Nb3Ru [Fm-3m] was studied in DFT-HSE06, where its cell volume (16 atoms) equals 262.1 Å³. Within PET-OMat-S (machine-learned potential), monoclinic RhCo3Pt2 [P2/m] is found to have a cell volume (Z = 1) of 79.00 Å³ and a volume per atom of 13.17 Å³.